DFT results

1. Zn7S4Se3 (space group R3m): AM05 (remark: doubtful: it includes the strain energy of another functional's geometry) E_form -0.7 eV per atom
2. Ti2NbRu3 intermetallic (space group P4/mmm): DFT (r2SCAN) E_form -0.6 eV per atom